monoclinic Nb<sub>2</sub>Mg<sub>3</sub>O<sub>8</sub> (C2/m)
functional: r2SCAN
lowest optical phonon at the zone centre (negative if imaginary): 124.6 cm⁻¹

tetragonal Cs<sub>3</sub>SiF<sub>7</sub> (P4/mbm), free holes
functional: HSE06 + spin-orbit coupling
Seebeck coefficient at 300 K (doping 1e+18 per cm³): 794 μV/K
Seebeck coefficient at 300 K (doping 1e+19 per cm³): 595 μV/K
Seebeck coefficient at 300 K (doping 1e+20 per cm³): 397 μV/K
Seebeck coefficient at 300 K (doping 1e+21 per cm³): 194 μV/K

orthorhombic Th<sub>5</sub>Mn<sub>2</sub>Ni<sub>2</sub>N<sub>9</sub> (Immm), (019)-oriented surface
functional: r²SCAN+rVV10
surface energy: 1.81 J/m²

Sr2ZnMnO2S2 (P3m1)
functional: r2SCAN
rms displacement along one axis at 0 K (Sr): 0.043 Å
rms displacement along one axis at 0 K (Zn): 0.048 Å
rms displacement along one axis at 0 K (Mn): 0.049 Å
rms displacement along one axis at 0 K (O): 0.059 Å
rms displacement along one axis at 0 K (S): 0.053 Å